{"formula": "rock-salt caesium fluoride", "experiment": "Debye temperature 245 K", "xc": "r²SCAN", "bulk over shear modulus": 2.43, "longitudinal sound speed [km/s]": 2.94, "transverse sound speed [km/s]": 1.52, "mean sound speed [km/s]": 1.70, "Debye temperature [K]": 168, "minimum lattice thermal conductivity [W/(m K)]": 0.37}
{"formula": "TiPd3Pt4", "sg": "I4/mmm", "xc": "r²SCAN", "remark": "metallic, and in good metals electrons carry most of the heat", "bulk over shear modulus": 3.01, "longitudinal sound speed [km/s]": 4.54, "transverse sound speed [km/s]": 2.18, "mean sound speed [km/s]": 2.45, "Debye temperature [K]": 296, "minimum lattice thermal conductivity [W/(m K)]": 0.81}
{"formula": "antifluorite dirubidium selenide", "sg": "#225", "xc": "r2SCAN+rVV10", "bulk over shear modulus": 2.51, "longitudinal sound speed [km/s]": 2.77, "transverse sound speed [km/s]": 1.41, "mean sound speed [km/s]": 1.58, "Debye temperature [K]": 135, "minimum lattice thermal conductivity [W/(m K)]": 0.26}
{"formula": "zinc(II) oxide", "sg": "#186", "experiment": "ZnO (wurtzite, P63mc): Debye temperature 416 K (extrapolated to 0 K); ZnO (zincite, P63mc): longitudinal speed of sound 6.4 km/s, transverse speed of sound 2.803 km/s (polycrystal, 298 K, 99% dense, ultrasonic interferometry)", "xc": "r²SCAN", "bulk over shear modulus": 3.61, "longitudinal sound speed [km/s]": 5.99, "transverse sound speed [km/s]": 2.70, "mean sound speed [km/s]": 3.04, "Debye temperature [K]": 398, "minimum lattice thermal conductivity [W/(m K)]": 1.2}
{"formula": "caesium hexafluorouranate(V)", "sg": "#148", "xc": "r2SCAN+U", "bulk over shear modulus": 2.02, "longitudinal sound speed [km/s]": 2.12, "transverse sound speed [km/s]": 1.16, "mean sound speed [km/s]": 1.29, "Debye temperature [K]": 143, "minimum lattice thermal conductivity [W/(m K)]": 0.34}
{"formula": "ScVRh2Sb2 (scandium vanadium rhodium antimonide)", "sg": "#31", "xc": "r²SCAN", "bulk over shear modulus": 2.45, "longitudinal sound speed [km/s]": 5.28, "transverse sound speed [km/s]": 2.71, "mean sound speed [km/s]": 3.04, "Debye temperature [K]": 337, "minimum lattice thermal conductivity [W/(m K)]": 0.83}
{"formula": "Ca2BiInO6 (calcium bismuth indium oxide)", "sg": "#148", "xc": "r²SCAN", "bulk over shear modulus": 2.09, "longitudinal sound speed [km/s]": 5.77, "transverse sound speed [km/s]": 3.12, "mean sound speed [km/s]": 3.48, "Debye temperature [K]": 434, "minimum lattice thermal conductivity [W/(m K)]": 1.2}
{"formula": "BaSn2F10", "sg": "C2/c", "xc": "r²SCAN", "bulk over shear modulus": 2.29, "longitudinal sound speed [km/s]": 3.26, "transverse sound speed [km/s]": 1.71, "mean sound speed [km/s]": 1.92, "Debye temperature [K]": 235, "minimum lattice thermal conductivity [W/(m K)]": 0.63}
{"formula": "PdO2F2", "sg": "#2", "xc": "r2SCAN+rVV10", "bulk over shear modulus": 1.88, "longitudinal sound speed [km/s]": 3.71, "transverse sound speed [km/s]": 2.07, "mean sound speed [km/s]": 2.30, "Debye temperature [K]": 297, "minimum lattice thermal conductivity [W/(m K)]": 0.82}
{"formula": "Ba3Zn2Ga3 intermetallic", "sg": "#12", "xc": "r²SCAN", "remark": "metallic, and in good metals electrons carry most of the heat", "bulk over shear modulus": 1.78, "longitudinal sound speed [km/s]": 3.26, "transverse sound speed [km/s]": 1.84, "mean sound speed [km/s]": 2.05, "Debye temperature [K]": 197, "minimum lattice thermal conductivity [W/(m K)]": 0.40}
{"formula": "Y2CoCrO6 (yttrium cobalt chromium oxide)", "sg": "#14", "xc": "r2SCAN+U", "bulk over shear modulus": 1.95, "longitudinal sound speed [km/s]": 7.54, "transverse sound speed [km/s]": 4.16, "mean sound speed [km/s]": 4.64, "Debye temperature [K]": 628, "minimum lattice thermal conductivity [W/(m K)]": 1.8}
{"formula": "Sc3AuC2", "sg": "P63/mmc", "xc": "r²SCAN", "bulk over shear modulus": 1.90, "longitudinal sound speed [km/s]": 5.53, "transverse sound speed [km/s]": 3.07, "mean sound speed [km/s]": 3.42, "Debye temperature [K]": 408, "minimum lattice thermal conductivity [W/(m K)]": 1.0}
{"formula": "Ta3V3Ir2", "sg": "R32", "xc": "r²SCAN", "remark": "metallic, and in good metals electrons carry most of the heat", "bulk over shear modulus": 1.96, "longitudinal sound speed [km/s]": 5.41, "transverse sound speed [km/s]": 2.98, "mean sound speed [km/s]": 3.32, "Debye temperature [K]": 398, "minimum lattice thermal conductivity [W/(m K)]": 1.0}
{"formula": "LaYZn2Ga2 intermetallic", "sg": "#164", "xc": "r²SCAN", "remark": "metallic, and in good metals electrons carry most of the heat", "bulk over shear modulus": 1.36, "longitudinal sound speed [km/s]": 4.78, "transverse sound speed [km/s]": 2.91, "mean sound speed [km/s]": 3.22, "Debye temperature [K]": 343, "minimum lattice thermal conductivity [W/(m K)]": 0.76}
{"formula": "ferrous fluoride", "sg": "#12", "experiment": "FeF2 (P42/mnm): Debye temperature 298 K", "xc": "r2SCAN+U", "bulk over shear modulus": 2.88, "longitudinal sound speed [km/s]": 4.37, "transverse sound speed [km/s]": 2.13, "mean sound speed [km/s]": 2.39, "Debye temperature [K]": 305, "minimum lattice thermal conductivity [W/(m K)]": 0.88}
{"formula": "PbZrS3 (lead zirconium sulfide)", "sg": "#62", "xc": "r²SCAN", "bulk over shear modulus": 1.64, "longitudinal sound speed [km/s]": 3.29, "transverse sound speed [km/s]": 1.91, "mean sound speed [km/s]": 2.12, "Debye temperature [K]": 216, "minimum lattice thermal conductivity [W/(m K)]": 0.47}
{"formula": "BaCa3Zn4", "sg": "P4/mmm", "xc": "r²SCAN", "remark": "metallic, and in good metals electrons carry most of the heat", "bulk over shear modulus": 1.73, "longitudinal sound speed [km/s]": 3.72, "transverse sound speed [km/s]": 2.12, "mean sound speed [km/s]": 2.36, "Debye temperature [K]": 235, "minimum lattice thermal conductivity [W/(m K)]": 0.49}
{"formula": "Na6U2Mo4O21 (sodium uranium molybdenum oxide)", "sg": "#2", "xc": "r²SCAN", "bulk over shear modulus": 2.01, "longitudinal sound speed [km/s]": 3.84, "transverse sound speed [km/s]": 2.10, "mean sound speed [km/s]": 2.34, "Debye temperature [K]": 288, "minimum lattice thermal conductivity [W/(m K)]": 0.77}
{"formula": "barium metaniobate", "sg": "#20", "xc": "r²SCAN", "bulk over shear modulus": 1.64, "longitudinal sound speed [km/s]": 5.60, "transverse sound speed [km/s]": 3.25, "mean sound speed [km/s]": 3.61, "Debye temperature [K]": 448, "minimum lattice thermal conductivity [W/(m K)]": 1.2}
{"formula": "ZnInGaTe3S", "sg": "P1", "xc": "r2SCAN+rVV10", "bulk over shear modulus": 1.79, "longitudinal sound speed [km/s]": 3.43, "transverse sound speed [km/s]": 1.94, "mean sound speed [km/s]": 2.16, "Debye temperature [K]": 208, "minimum lattice thermal conductivity [W/(m K)]": 0.43}
{"formula": "Rh3CuIn4 intermetallic", "sg": "#139", "xc": "r²SCAN", "remark": "metallic, and in good metals electrons carry most of the heat", "bulk over shear modulus": 3.76, "longitudinal sound speed [km/s]": 4.38, "transverse sound speed [km/s]": 1.94, "mean sound speed [km/s]": 2.19, "Debye temperature [K]": 256, "minimum lattice thermal conductivity [W/(m K)]": 0.71}
{"formula": "Ba4GaGe3 (barium gallium germanide)", "sg": "#25", "xc": "r²SCAN", "remark": "metallic, and in good metals electrons carry most of the heat", "bulk over shear modulus": 1.56, "longitudinal sound speed [km/s]": 3.31, "transverse sound speed [km/s]": 1.95, "mean sound speed [km/s]": 2.16, "Debye temperature [K]": 199, "minimum lattice thermal conductivity [W/(m K)]": 0.38}
{"formula": "BaPdSe2", "sg": "Cmcm", "xc": "r2SCAN+rVV10", "bulk over shear modulus": 2.12, "longitudinal sound speed [km/s]": 3.42, "transverse sound speed [km/s]": 1.84, "mean sound speed [km/s]": 2.05, "Debye temperature [K]": 201, "minimum lattice thermal conductivity [W/(m K)]": 0.43}
{"formula": "PtCaGeSi", "sg": "#63", "xc": "r²SCAN", "remark": "metallic, and in good metals electrons carry most of the heat", "bulk over shear modulus": 2.70, "longitudinal sound speed [km/s]": 4.47, "transverse sound speed [km/s]": 2.23, "mean sound speed [km/s]": 2.50, "Debye temperature [K]": 277, "minimum lattice thermal conductivity [W/(m K)]": 0.69}
{"formula": "SrAg2F6 (strontium silver fluoride)", "sg": "#11", "xc": "r²SCAN", "bulk over shear modulus": 1.92, "longitudinal sound speed [km/s]": 3.75, "transverse sound speed [km/s]": 2.08, "mean sound speed [km/s]": 2.32, "Debye temperature [K]": 281, "minimum lattice thermal conductivity [W/(m K)]": 0.73}
{"formula": "LaScW2C3", "sg": "Cm", "xc": "r²SCAN", "remark": "metallic, and in good metals electrons carry most of the heat", "bulk over shear modulus": 1.77, "longitudinal sound speed [km/s]": 5.46, "transverse sound speed [km/s]": 3.10, "mean sound speed [km/s]": 3.45, "Debye temperature [K]": 416, "minimum lattice thermal conductivity [W/(m K)]": 1.1}
{"formula": "Y8Zn2In intermetallic", "sg": "#12", "xc": "r²SCAN", "remark": "metallic, and in good metals electrons carry most of the heat", "bulk over shear modulus": 1.68, "longitudinal sound speed [km/s]": 4.12, "transverse sound speed [km/s]": 2.37, "mean sound speed [km/s]": 2.63, "Debye temperature [K]": 258, "minimum lattice thermal conductivity [W/(m K)]": 0.54}
{"formula": "Ba2Au3Sn4As (barium gold tin arsenide)", "sg": "#115", "xc": "r²SCAN", "remark": "metallic, and in good metals electrons carry most of the heat", "bulk over shear modulus": 2.83, "longitudinal sound speed [km/s]": 3.22, "transverse sound speed [km/s]": 1.58, "mean sound speed [km/s]": 1.77, "Debye temperature [K]": 176, "minimum lattice thermal conductivity [W/(m K)]": 0.40}
{"formula": "CaScSb2 (calcium scandium antimonide)", "sg": "#166", "xc": "r2SCAN+rVV10", "remark": "metallic, and in good metals electrons carry most of the heat", "bulk over shear modulus": 3.01, "longitudinal sound speed [km/s]": 3.97, "transverse sound speed [km/s]": 1.90, "mean sound speed [km/s]": 2.14, "Debye temperature [K]": 209, "minimum lattice thermal conductivity [W/(m K)]": 0.47}
{"formula": "Ti2CuGa2 intermetallic", "sg": "#127", "xc": "r²SCAN", "remark": "metallic, and in good metals electrons carry most of the heat", "bulk over shear modulus": 1.53, "longitudinal sound speed [km/s]": 6.14, "transverse sound speed [km/s]": 3.62, "mean sound speed [km/s]": 4.02, "Debye temperature [K]": 482, "minimum lattice thermal conductivity [W/(m K)]": 1.2}
{"formula": "CrPd9Sn2", "sg": "P4/mmm", "xc": "r²SCAN", "remark": "metallic, and in good metals electrons carry most of the heat", "bulk over shear modulus": 3.13, "longitudinal sound speed [km/s]": 4.63, "transverse sound speed [km/s]": 2.19, "mean sound speed [km/s]": 2.47, "Debye temperature [K]": 294, "minimum lattice thermal conductivity [W/(m K)]": 0.80}
{"formula": "Mo2CuAl5 intermetallic", "sg": "#123", "xc": "r²SCAN", "remark": "metallic, and in good metals electrons carry most of the heat", "bulk over shear modulus": 1.42, "longitudinal sound speed [km/s]": 7.40, "transverse sound speed [km/s]": 4.46, "mean sound speed [km/s]": 4.93, "Debye temperature [K]": 602, "minimum lattice thermal conductivity [W/(m K)]": 1.5}